Computed values

tetragonal Bi1 Ga2 Y1 (P4/mmm) was studied in r2SCAN meta-GGA, where its unit cell volume equals 92.40 Å³ and its number of formula units Z equals 1.
chalcopyrite ZnGeP2 (I-42d) was studied in SevenNet-l3i5 (machine-learned potential), where its unit cell volume (16 atoms) equals 328.4 Å³ and its volume per atom equals 20.52 Å³.
rhombohedral Al1 I6 In2 Rb1 (R3) was studied in MACE-MPA-0 (machine-learned potential), where its unit cell volume (hexagonal axes, Z = 3) equals 1405 Å³.
orthorhombic Au1 Pd1 Sn8 (C222) was studied in DFT (PBEsol), where its unit cell volume (20 atoms) equals 483.4 Å³.
Within r2SCAN meta-GGA, cubic Hg1 Pd3 Sn8 (Pm-3m) is found to have a unit cell volume of 290.6 Å³ and a number of atoms in the cell of 12.
Within SevenNet-l3i5 (machine-learned potential), rhombohedral C3 Hf4 N1 (R-3m) is found to have a unit cell volume (hexagonal axes, Z = 3) of 297.0 Å³ and a volume per atom of 12.37 Å³.
HgIn4Te3 (P2/c) was studied in r2SCAN meta-GGA, where its unit cell volume equals 481.1 Å³, its number of atoms in the cell equals 16 and its volume per atom equals 30.07 Å³.
Within r2SCAN meta-GGA, Hf4TaC5 (R-3m) is found to have a unit cell volume (hexagonal axes) of 365.4 Å³ and a number of atoms in the cell of 30.
monoclinic Cu2 Lu2 S5 Se1 Sr2 (Cm) was studied in HSE06 hybrid DFT, where its unit cell volume equals 519.3 Å³, its number of formula units Z equals 2 and its volume per atom equals 21.64 Å³.
ScRhPtSn (F-43m) was studied in r2SCAN meta-GGA, where its unit cell volume equals 272.6 Å³, its number of atoms in the cell equals 16 and its volume per atom equals 17.04 Å³.
Within DFT (PBE), LaPt2Si (Cmcm) is found to have a unit cell volume (16 atoms) of 324.0 Å³.
orthorhombic ordered W0.5Mo0.5 (Cmmm) was studied in EAM (force field), where its unit cell volume equals 63.38 Å³ and its number of atoms in the cell equals 4.
Within WC, orthorhombic Co4 Ga6 Sc1 Ti1 (Amm2) is found to have a unit cell volume of 339.3 Å³ and a number of atoms in the cell of 24.
HfGaSb (P4/nmm) was studied in r²SCAN+SOC, where its unit cell volume (6 atoms) equals 127.6 Å³.
Within DFT (PBE), zinc-blende ZnSe (F-43m) is found to have a unit cell volume of 188.7 Å³ and a number of formula units Z of 4.
double perovskite Cs2AgInBr6 was studied in DFT (PBE), where its unit cell volume equals 1409 Å³ and its number of atoms in the cell equals 40.
Y4TeS2 (R-3m) was studied in r²SCAN+rVV10, where its unit cell volume (hexagonal axes, Z = 3) equals 533.4 Å³ and its volume per atom equals 25.40 Å³.
SnSi7 (R3) was studied in MACE-MPA-0 (machine-learned potential), where its unit cell volume (hexagonal axes) equals 477.6 Å³ and its number of formula units Z equals 3.
Within MACE-MPA-0 (machine-learned potential), monoclinic Ge4 Ni1 Pd5 (Pm) is found to have a unit cell volume (Z = 1) of 158.9 Å³.
monoclinic Cu1 Ga1 Mg4 O6 (P2/m) was studied in DFT-LDA, where its unit cell volume equals 111.9 Å³ and its number of formula units Z equals 1.
Within PET-OMAD-S (machine-learned potential), monoclinic Al4 As2 In6 N1 P7 (Pm) is found to have a unit cell volume (20 atoms) of 453.2 Å³.
Within HSE06 hybrid DFT, cubic Fe1 Nb1 O6 Pb2 (Fm-3m) is found to have a unit cell volume of 508.0 Å³, a number of atoms in the cell of 40 and a volume per atom of 12.70 Å³.
CsCl-type LiAg (Pm-3m) was studied in DFT (PBE), where its unit cell volume (2 atoms) equals 32.31 Å³.
Within r2SCAN meta-GGA, tetragonal ordered Hg0.5Cd0.5Se0.75Te0.25 (P-4m2) is found to have a unit cell volume of 245.0 Å³ and a number of atoms in the cell of 8.